DFT results

[DFT (r2SCAN)] Sr3MgPdO6 [R-3c], calculated at 300 K: median MFP of heat-carrying phonons = 28 nm, median speed of heat-carrying phonons = 3.3 km s⁻¹, κ-weighted median phonon relaxation time = 7.2 ps
[r²SCAN+rVV10] luzonite-type InGa3As4, calculated at 600 K: cubic-to-harmonic force ratio in percent at classical thermal displacements = 23, four-phonon percentage of the total scattering rate of heat-carrying phonons = 19, off-diagonal contribution to lattice thermal conductivity in percent = 2
[r²SCAN+rVV10] BaLaNO [Pca21] (remark: doubtful: it relaxed to a cell whose proportions differ from the given one's by over 8%): enthalpy of formation = -2.13 eV per atom
[r²SCAN+rVV10] MgHgSe2 [I-42d]: energy above hull (E_hull) = 36 meV atom⁻¹, cohesive energy Ec = 2.82 eV per atom, ρ_calc = 5.79 g/cc, ΔHf (incl. SOC) = -0.832 eV per atom
[DFT (r2SCAN)] YRhGa [Pnma]: electrical resistivity along the a axis at 300 K = 44 μΩ cm, electrical resistivity along the b axis at 300 K = 29 μΩ cm, ρc(300 K) = 180 μΩ cm
[DFT (r2SCAN)] Ca2RuPtSn4 [Amm2]: CIELAB lightness L* = 75, colour parameter a* = -2, CIELAB b* = -3, C*ab = 4
[DFT (r2SCAN)] Sr2LaCu [P4mm]: volume per atom = 37.5 Å3/atom
[DFT (r2SCAN)] Ta2Te [P4/nmm]: electrical resistivity along the a axis at 300 K = 170 μΩ cm, ρc(300 K) = 730 μΩ cm